| Compound | Space group | Case | Theory | Remark | Result | experimental value |
|---|---|---|---|---|---|---|
| Ba4Mn2TiSbO11 | I41md | - | r2SCAN | - | crystallographic density Dx 6.26 g/cc; E_hull (compound itself excluded from the hull) 46 meV per atom; cohesive energy per atom 5.49 eV/atom | - |
| V2MoRuN2 | C2 | - | r2SCAN | - | crystallographic density Dx 8.204 g/cc; average nearest-neighbor distance 2.007 angstrom; average nearest-neighbor distance around V (CN = 3) 2.032 angstrom | - |
| Bi3SbAs2 | P3m1 | - | r2SCAN | - | crystallographic density Dx 8.14 g/cc; E_hull (compound itself excluded from the hull) 20 meV per atom; cohesive energy per atom 2.52 eV/atom; electronic density of states at the Fermi level N(EF) 0.031 per eV per atom | - |
| Mn3Ir5 | Cmmm | - | r2SCAN | - | crystallographic density Dx 16.97 g/cc; E_hull (compound itself excluded from the hull) 36 meV per atom; cohesive energy per atom 5.97 eV/atom; electronic density of states at the Fermi level N(EF) 0.77 per eV per atom | - |
| ScAsS3 | P21/m | - | r2SCAN+D3(BJ) | - | crystallographic density Dx 3.366 g/cc; average nearest-neighbor distance 2.415 angstrom; cell parameter a 6.477 angstrom; lattice parameter b 3.610 angstrom; c-axis lattice parameter 9.119 angstrom; β (conventional cell) 90.16 deg | - |
| CaTiTa3V2Co2Ru4Sb7 | R3m | - | r2SCAN | - | crystallographic density Dx 8.95 g/cc; E_hull (compound itself excluded from the hull) 31 meV per atom; cohesive energy per atom 5.09 eV/atom | - |
| glassy GeSbTeSe (atomic ratio Ge:Sb:Te:Se = 22:15:33.4:29.6) | - | - | a learned potential | - | dens. 5.071 g/cc; total atom concentration 30.465 atoms/nm³; average coordination number 2.739 | - |
| Cu2Al2TeS3 | C2 | - | r2SCAN | - | crystallographic density Dx 4.13 g/cc; E_hull (compound itself excluded from the hull) 46 meV per atom; cohesive energy per atom 4.05 eV/atom | - |
| Ti29N30 | P4/m | - | r2SCAN | - | crystallographic density Dx 5.31 g/cc; cohesive energy per atom 6.66 eV/atom; electronic density of states at the Fermi level N(EF) 0.35 per eV per atom | - |
| SrIn2SnN4 | P3121 | - | r2SCAN | - | crystallographic density Dx 6.26 g/cc; cohesive energy per atom 3.87 eV/atom | - |
| Sc5Pt2Au3PbSn2Bi2 | P63mc | - | HSE06 | - | crystallographic density Dx 10.47 g/cc; E_hull (compound itself excluded from the hull) 137 meV per atom | - |
| amorphous Co41B24P20Fe15 | - | - | r2SCAN | a learned potential made the glass | mass density ρm 6.94 g/cc | - |
| RbSi6C6H12I | P21/m | - | r2SCAN | - | crystallographic density Dx 2.12 g/cc; cohesive energy per atom 4.26 eV/atom | - |
| YWN3 | Pbca | non-spin-polarized | r2SCAN | - | crystallographic density Dx 6.84 g/cc; cohesive energy per atom 6.50 eV/atom | - |
| MnNi3Ga | Cmmm | - | r2SCAN | - | crystallographic density Dx 8.64 g/cc; E_hull (compound itself excluded from the hull) 22 meV per atom; cohesive energy per atom 4.31 eV/atom; electronic density of states at the Fermi level N(EF) 0.39 per eV per atom | - |
| glassy Si22.7Sc9.6Y3.2O64.5 | - | - | a learned potential | - | dens. 2.828 g/cc; total atom concentration 71.435 atoms/nm³; average cation coordination number 4.637 | - |
| cubic Laves phase LaIr2 | - | - | revTPSS | - | crystallographic density Dx 15.57 g/cc; electronic density of states at the Fermi level N(EF) 0.34 per eV per atom | - |
| glassy GeSiTeSe (atomic ratio Ge:Si:Te:Se = 40:12:28:20) | - | - | r2SCAN+rVV10 | a learned potential made the glass | dens. 4.846 g/cc; Young's modulus of elasticity 33.488 GPa; average coordination number 3.017; average bond length 2.540 angstrom; formation energy per atom -0.026 eV/atom | - |
| Tl6Ba6Hf4IrTa7O36 | R-3m | - | r2SCAN | - | crystallographic density Dx 9.44 g/cc; cohesive energy per atom 6.46 eV/atom | - |
| SmIrSb | Pnma | - | r2SCAN | - | crystallographic density Dx 11.72 g/cc; E_hull (compound itself excluded from the hull) -10 meV per atom; electronic density of states at the Fermi level N(EF) 0.46 per eV per atom | - |
| monoclinic GaTe | C2/m | - | r2SCAN | - | crystallographic density Dx 5.10 g/cc; E_hull (compound itself excluded from the hull) -95 meV per atom; cohesive energy per atom 3.00 eV/atom | density 5.44 g/cm³ (monoclinic) |
| glassy In18.9Ga11.5Zn8.2Zr2.5O58.8 | - | - | r2SCAN+rVV10 | a learned potential made the glass | mass density ρm 6.09 g/cc | - |
| Zn2HfO4 | C2/m | - | r2SCAN+rVV10 | - | crystallographic density Dx 7.14 g/cc; E_hull (compound itself excluded from the hull) 79 meV per atom; cohesive energy per atom 5.59 eV/atom | - |
| scheelite-type yttrium vanadate | I41/a | - | r2SCAN+rVV10 | - | crystallographic density Dx 4.83 g/cc; E_hull (compound itself excluded from the hull) 8 meV per atom; cohesive energy per atom 6.77 eV/atom | YVO4 (I41/amd): density 4.23 g/cm³ (single crystal, 300 K) |